Simulation summary

As<sub>2</sub>CoHf<sub>4</sub>Ni [Pm, no. 6]; r2SCAN; bulk modulus K 156 GPa
Fr3(B12H12)At [R-3m]; r2SCAN; E_above_hull 4 meV per atom; calculated density 3.95 g/cc; formation energy with SOC -0.484 eV atom⁻¹
CdPbS<sub>2</sub> [R-3m, no. 166]; r2SCAN; average volume per atom 23.3 A^3/atom
Lu5GaS9 [P-1], Lu vacancy, site 2i at 0.25 0.49 0.01, in the growth that favours it most; r2SCAN with HSE06 band edges (remark: further charges may be stable); charge-state +1 formation energy (E<sub>F</sub> at the VB maximum) 2.36 eV; charge-state 0 formation energy (E<sub>F</sub> at the VB maximum) 3.74 eV; charge-state -1 formation energy (E<sub>F</sub> at the VB maximum) 4.41 eV; charge-state -2 formation energy (E<sub>F</sub> at the VB maximum) 5.19 eV; charge-state -3 formation energy (E<sub>F</sub> at the VB maximum) 6.35 eV
δ-Sb<sub>2</sub>Te, (0001) plane strained biaxially by +3%; BEEF-vdW; softest optical mode frequency at q = 0 (negative if unstable) 20.51 1/cm
TlSbO3 [P6322]; HSE06; computed monolayer band gap 4.09 eV
CaO<sub>2</sub>Sr [I4<sub>1</sub>/amd, no. 141]; r2SCAN; average electron effective mass 0.56 m0
F<sub>5</sub>SrTi [C2/c, no. 15], Zr<sub>Ti</sub>, substituted fraction x = 1/4; r2SCAN+rVV10; net spin magnetisation per cell 4 μB; maximum site-projected spin moment 1.094 μB